First-principles data

At the DFT (r2SCAN) level, Sc<sub>3</sub>HfAl<sub>8</sub> [R3m, rhombohedral] shows a R at λ = 450 nm of 59 %, a R at λ = 550 nm of 65 %, a R at λ = 633 nm of 64 % and a R at λ = 650 nm of 63 %.
According to DFT (r2SCAN), Sr<sub>3</sub>Rh<sub>2</sub>Ge<sub>7</sub> [Cmmm, orthorhombic] has a R at λ = 450 nm of 45 %, a R at λ = 550 nm of 52 %, a R at λ = 633 nm of 57 % and a R at λ = 650 nm of 59 %.